DFT results

DFT-PBEsol predicts that Ga2AlN3 (I-4m2) has an elastic stiffness c33 of 273.0 GPa, an elastic stiffness c44 of 158.6 GPa, a Poisson's ratio (Voigt–Reuss–Hill average) of 0.263, a HV (empirical estimate) of 16.50 GPa, a polycrystalline longitudinal elastic wave velocity vl of 8.076 km/s and a transverse acoustic velocity vT in polycrystalline form of 4.580 km/s.

DFT-PBEsol predicts that 4H-ZnS (P63mc) has an elastic stiffness c33 of 144.6 GPa, an elastic stiffness c44 of 29.37 GPa, a Poisson's ratio (Voigt–Reuss–Hill average) of 0.310, a polycrystalline longitudinal elastic wave velocity vl of 5.450 km/s, a transverse acoustic velocity vT in polycrystalline form of 2.861 km/s and a Debye temperature from elastic constants of 355.6 K. When ZnS (phase not stated) is measured, the Poisson's ratio is 0.29 and the longitudinal speed of sound is 5.51 km/s. When ZnS (sphalerite, F-43m) is measured, the transverse speed of sound is 2.56 km/s and the Debye temperature is 310 K.

DFT-PBEsol gives AlB2-type HfB2 (P6/mmm) an elastic stiffness c33 of 478.1 GPa, an elastic stiffness c44 of 279.9 GPa, a Poisson's ratio (Voigt–Reuss–Hill average) of 0.134, a polycrystalline longitudinal elastic wave velocity vl of 7.316 km/s, a transverse acoustic velocity vT in polycrystalline form of 4.756 km/s and a Debye temperature from elastic constants of 727.3 K. In experiments on it, the Poisson's ratio is 0.12 (AlB2 type) and the Debye temperature is 550 K.

DFT-PBEsol predicts that defect chalcopyrite CdGa2Te4 has an elastic stiffness c33 of 47.37 GPa, an elastic stiffness c44 of 25.33 GPa, a Poisson's ratio (Voigt–Reuss–Hill average) of 0.260, a polycrystalline longitudinal elastic wave velocity vl of 3.059 km/s, a transverse acoustic velocity vT in polycrystalline form of 1.742 km/s and a Debye temperature from elastic constants of 182.7 K.

DFT-PBEsol predicts that TaZr2C2N (P3m1) has an elastic stiffness c33 of 475.5 GPa, an elastic stiffness c44 of 204.7 GPa, a Drude plasma energy ħω_p averaged over directions of 5.414 eV, an in-plane Drude plasma frequency of 5.614 eV, a Drude plasma frequency for light polarized along c of 4.990 eV and a mean ρ0 × λ over crystal directions of 11.38 10⁻¹⁶ Ω m².

DFT-PBEsol gives wurtzite AlN (P6_3mc) (-1% biaxial strain in the (0001) plane) an elastic stiffness c33 of 384.7 GPa, an elastic stiffness c44 of 107.9 GPa, an energy relative to the unstrained structure of 3.094 meV atom⁻¹, an average in-plane stress (tensile positive) of -4.739 GPa, a Poisson's ratio (Voigt–Reuss–Hill average) of 0.260 and a polycrystalline longitudinal elastic wave velocity vl of 10.65 km/s. Experiment gives unstrained AlN (hexagonal, P63mc) a C33 of 395 GPa (single crystal, 298 K) and a Poisson's ratio of 0.25 (ceramic). Experiment gives unstrained AlN (wurtzite, P63mc) a C44 of 120 GPa (300 K) and a longitudinal speed of sound of 11354 m/s, or 11.354 km/s.

DFT-PBEsol gives YTl intermetallic (R-3m) an elastic stiffness c33 of 112.6 GPa, an elastic stiffness c44 of 17.79 GPa, a Poisson's ratio (Voigt–Reuss–Hill average) of 0.351, a polycrystalline longitudinal elastic wave velocity vl of 3.105 km/s, a transverse acoustic velocity vT in polycrystalline form of 1.486 km/s and a Debye temperature from elastic constants of 167.8 K.

DFT-PBEsol gives Y3ZrB8 (P6/mmm) an elastic stiffness c33 of 363.6 GPa, an elastic stiffness c44 of 193.0 GPa, a highest Γ-point phonon frequency of the simulation cell of 715.2 cm⁻¹, a ΔH_mix relative to YB2 (P6/mmm) and ZrB2 (P6/mmm) of 15.76 meV atom⁻¹, a Poisson's ratio (Voigt–Reuss–Hill average) of 0.144 and a polycrystalline longitudinal elastic wave velocity vl of 8.845 km/s.

DFT-PBEsol gives the barium copper selenide BaCu2Se2 (I4/mmm) an elastic stiffness c33 of 103.6 GPa, an elastic stiffness c44 of 18.20 GPa, a Poisson's ratio (Voigt–Reuss–Hill average) of 0.332, a polycrystalline longitudinal elastic wave velocity vl of 3.803 km/s, a transverse acoustic velocity vT in polycrystalline form of 1.906 km/s and a Debye temperature from elastic constants of 232.2 K.

DFT-PBEsol predicts that ordered Mg0.5Zn0.5O (P3m1) (+1.5% biaxial strain in the (0001) plane) has an elastic stiffness c33 of 133.2 GPa, an elastic stiffness c44 of 48.11 GPa, an energy relative to the unstrained structure of 2.777 meV atom⁻¹, an average in-plane stress (tensile positive) of 2.675 GPa, a Poisson's ratio (Voigt–Reuss–Hill average) of 0.349 and a polycrystalline longitudinal elastic wave velocity vl of 6.471 km/s.

DFT-PBE predicts that Ge3C (P-4m2) has an elastic stiffness c33 of 168.4 GPa, an elastic stiffness c44 of 78.97 GPa, a Poisson's ratio (Voigt–Reuss–Hill average) of 0.225, a HV (empirical estimate) of 9.385 GPa, a polycrystalline longitudinal elastic wave velocity vl of 5.679 km/s and a transverse acoustic velocity vT in polycrystalline form of 3.384 km/s.

DFT-PBEsol gives CaWO4 (I41/a) an elastic stiffness c33 of 128.8 GPa, an elastic stiffness c44 of 28.04 GPa, a Poisson's ratio (Voigt–Reuss–Hill average) of 0.343, a polycrystalline longitudinal elastic wave velocity vl of 4.389 km/s, a transverse acoustic velocity vT in polycrystalline form of 2.144 km/s and a Debye temperature from elastic constants of 306.2 K. When it is measured, the C33 is 128 GPa (single crystal, 293 K), the C44 is 34 GPa (single crystal, 293 K), the Poisson's ratio is 0.31 (tetragonal, 293 K, Hill average of measured adiabatic single-crystal elastic constants), the longitudinal speed of sound is 4.553 km/s (tetragonal, 295 K, Hill average of single-crystal elastic constants), the transverse speed of sound is 2.472 km/s (tetragonal, 293 K, Hill average of single-crystal elastic constants) and the Debye temperature is 246.5 K (from elastic constants extrapolated to 0 K, counting 2 ions (Ca, WO4) per formula unit).

DFT-PBEsol gives delafossite CuGaO2 (R-3m) an elastic stiffness c33 of 497.2 GPa, an elastic stiffness c44 of 30.25 GPa, a Poisson's ratio (Voigt–Reuss–Hill average) of 0.335, a polycrystalline longitudinal elastic wave velocity vl of 6.306 km/s, a transverse acoustic velocity vT in polycrystalline form of 3.138 km/s and a Debye temperature from elastic constants of 472.2 K.

DFT-PBEsol gives the aluminum scandium indium nitride AlScIn2N4 (R3m) an elastic stiffness c33 of 411.6 GPa, an elastic stiffness c44 of 108.7 GPa, a Poisson's ratio (Voigt–Reuss–Hill average) of 0.257, a polycrystalline longitudinal elastic wave velocity vl of 7.374 km/s, a transverse acoustic velocity vT in polycrystalline form of 4.217 km/s and a Debye temperature from elastic constants of 624.1 K.

DFT-PBEsol predicts that CaCu5-type YCu5 has an elastic stiffness c33 of 216.7 GPa, an elastic stiffness c44 of 50.91 GPa, a Poisson's ratio (Voigt–Reuss–Hill average) of 0.323, a polycrystalline longitudinal elastic wave velocity vl of 4.963 km/s, a transverse acoustic velocity vT in polycrystalline form of 2.538 km/s and a Debye temperature from elastic constants of 348.7 K.

DFT-PBEsol predicts that w-BN has an elastic stiffness c33 of 1052 GPa, an elastic stiffness c44 of 332.7 GPa, a Poisson's ratio (Voigt–Reuss–Hill average) of 0.123, a polycrystalline longitudinal elastic wave velocity vl of 16.09 km/s, a transverse acoustic velocity vT in polycrystalline form of 10.55 km/s and a Debye temperature from elastic constants of 1905 K. Measurements on it find a longitudinal speed of sound of 16000 m/s (wurtzite, orientational average, inelastic X-ray scattering), a transverse speed of sound of 11450 m/s (wurtzite, orientational average, inelastic X-ray scattering) and a Debye temperature of 1460 K (w-BN (wurtzite)). Measurements on BN (cubic, F-43m) find a Poisson's ratio of 0.15.